Calculated properties

| Crystal | Space group | Method | DOS effective mass md* of the conduction band [m0] | Conduction-band effective DOS at 300 K [cm⁻³] | E_CB2 − E_CB1 [eV] | Valence-band hole effective mass [m0] | Hole density-of-states effective mass [m0] | 300 K effective density of valence-band states NV [cm⁻³] |
|---|---|---|---|---|---|---|---|---|
| C8H8Br2O2 | P21/c, no. 14 | r2SCAN+rVV10 | 3.2 | 1.4e+20 | 0.22 | 6.2 | 7.4 | 5.1e+20 |